Simulation summary

Ag8Au3 (C2/m) was studied in r²SCAN, where its magnetic moment equals 0.00 μB/formula unit.
W₃Co₈Al (R3m, #160) was studied in GGA-PBE (remark: another spin order may be lower), where its total spin moment per formula unit equals 4.91 μB.